First-principles data

[SevenNet-l3i5 (machine-learned potential)] PtZr6Sb2 in P-62m: cell volume V (9 atoms) = 200.4 Å³
[r2SCAN meta-GGA] Pd3Pt4Zn in C2/m: cell volume V = 238.4 Å³, number of formula units Z = 2